DFT results

With r2SCAN meta-GGA, we obtain for Fe<sub>10</sub>YSi<sub>2</sub> (space group Immm, No. 71) an energy above hull (E<sub>hull</sub>) of 38 meV atom⁻¹, a cohesive energy of 4.81 eV/atom, a D(E<sub>F</sub>) of 0.59 per eV per atom, a band-structure Sommerfeld coefficient γ<sub>band</sub> of 18.2 mJ/(mol K²) and a mass per unit volume of 6.94 g/cc. With PET-MAD, harmonic, on a structure that the potential relaxed and DFT didn't, we obtain for CuInZrTe4 (space group P3m1) an upper-to-lower edge frequency ratio of the lowest phonon band gap (machine-learning potential, 1 if no gap) of 1, an E<sub>ZP</sub> (ML potential) of 21.6 meV atom⁻¹ and a vibrational entropy at 298 K from a machine-learning potential of 303.1 J/(mol K). With r2SCAN meta-GGA, we obtain for ordered Sn<sub>0.25</sub>Ge<sub>0.75</sub>O<sub>2</sub> (space group Immm, No. 71) an isochoric molar heat capacity at 50 K of 4.2 J/(mol K), an isochoric molar heat capacity at 100 K of 16.5 J/(mol K), an isochoric molar heat capacity at 200 K of 38.7 J/(mol K), an isochoric molar heat capacity at 298 K of 52.2 J/(mol K), an isochoric molar heat capacity at 600 K of 67.5 J/(mol K) and an isochoric molar heat capacity at 1000 K of 72.0 J/(mol K). With r2SCAN meta-GGA, we obtain for Sc5Ir4Zn (space group P4/mmm) an energy above hull (E<sub>hull</sub>) of 2 meV atom⁻¹, a cohesive energy of 6.01 eV/atom, a D(E<sub>F</sub>) of 0.21 per eV per atom, a band-structure Sommerfeld coefficient γ<sub>band</sub> of 5.0 mJ/(mol K²), a mass per unit volume of 10.4 g/cc and a formation energy E<sub>f</sub> calculated with spin–orbit coupling (SOC) of -0.982 eV/atom. Calculations on InZn (space group P6<sub>3</sub>/mmc, No. 194) with r2SCAN meta-GGA yield an energy above hull (E<sub>hull</sub>) of 23 meV atom⁻¹, a cohesive energy of 1.92 eV/atom, a D(E<sub>F</sub>) of 0.30 per eV per atom, a band-structure Sommerfeld coefficient γ<sub>band</sub> of 1.42 mJ/(mol K²) and a mass per unit volume of 7.10 g/cc. With r2SCAN meta-GGA, we obtain for ZnCo<sub>5</sub>Sc<sub>2</sub>B<sub>2</sub> (space group P4/mbm, No. 127) an energy above hull (E<sub>hull</sub>) of 1 meV atom⁻¹, a cohesive energy of 4.94 eV/atom, a D(E<sub>F</sub>) of 0.31 per eV per atom, a band-structure Sommerfeld coefficient γ<sub>band</sub> of 7.3 mJ/(mol K²) and a mass per unit volume of 7.04 g/cc. Calculations on a (100) thin film of RhIr<sub>8</sub> (~8 Å thick ({110} of the parent cubic lattice), outermost Ir replaced by Co) with PBEsol+DMFT yield an electronic specific-heat coefficient γ of 91.35 mJ/(mol K²). Calculations on FeRh5Zn2 (space group I4/mmm) with r2SCAN meta-GGA yield an energy above hull (E<sub>hull</sub>) of 74 meV atom⁻¹, a cohesive energy of 4.59 eV/atom, a D(E<sub>F</sub>) of 0.59 per eV per atom, a band-structure Sommerfeld coefficient γ<sub>band</sub> of 11.12 mJ/(mol K²) and a mass per unit volume of 10.82 g/cc.